Sn<sub>4</sub>AuIr (space group P4/mmm, #123) | rVV10 | unit-cell volume 148.9 Å³ | number of formula units Z 1
In3Al4P4Sb3 (space group R3m) | PBEsol | unit-cell volume (hexagonal axes) 1086 Å³ | number of atoms in the cell 42
LiSi2BN4 (space group I-4) | r2SCAN | unit-cell volume 131.8 Å³ | number of formula units Z 2 | volume per atom 8.240 Å³
Co<sub>2</sub>Ru (space group P-3m1, #164) | PBEsol (remark: not the ground state) | unit-cell volume (3 atoms) 34.44 Å³ | volume per atom 11.48 Å³
anatase-type zirconium(IV) oxide | PBEsol | unit-cell volume (12 atoms) 170.7 Å³ | volume per atom 14.22 Å³
Pb<sub>6</sub>S<sub>3</sub>Se<sub>2</sub>Te (space group C2/m, #12) | PET-MAD-S 1.6 (machine-learned potential) | unit-cell volume (Z = 2) 699.9 Å³
Zn<sub>4</sub>Au<sub>3</sub>Pd (space group P4/mmm, #123) | WC | unit-cell volume 117.7 Å³ | number of atoms in the cell 8 | volume per atom 14.72 Å³
Fe<sub>3</sub>N (triiron nitride) (space group C222<sub>1</sub>, #20) | r2SCAN | unit-cell volume 167.4 Å³ | number of formula units Z 4 | volume per atom 10.46 Å³
Al<sub>2</sub>TlTeBr<sub>5</sub> (space group P-1, #2) | HSEsol | unit-cell volume (Z = 2) 639.0 Å³ | volume per atom 35.50 Å³
W<sub>3</sub>V (space group Cmmm, #65) | PBEsol | unit-cell volume 120.3 Å³ | number of formula units Z 2 | volume per atom 15.04 Å³
Au<sub>3</sub>Tm (space group Pmmn, #59) | vdW-DF-cx | unit-cell volume 149.9 Å³ | number of atoms in the cell 8
TiTaCN (space group Imm2, #44) | MACE-MPA-0 (machine-learned potential) | unit-cell volume 86.12 Å³ | number of formula units Z 2
GaSi<sub>3</sub>N<sub>5</sub> (space group P6<sub>3</sub>/m, #176) | r2SCAN | unit-cell volume 571.3 Å³ | number of formula units Z 6
V<sub>3</sub>O<sub>7</sub> (trivanadium heptaoxide) (space group C2, #5) | r2SCAN | unit-cell volume 1172 Å³ | number of atoms in the cell 40 | volume per atom 29.31 Å³
AlTa<sub>2</sub>N<sub>3</sub> (space group P-6, #174) | MACE-MPA-0 (machine-learned potential) | unit-cell volume 64.53 Å³ | number of atoms in the cell 6 | volume per atom 10.75 Å³
pseudobrookite cobalt dititanate | r2SCAN+U | unit-cell volume 367.4 Å³ | number of formula units Z 4